LuPd<sub>2</sub>Si<sub>2</sub> (I4/mmm) was studied in PET-OMAD-S (machine-learned potential), where its average volume per atom equals 16.3 Å³ per atom.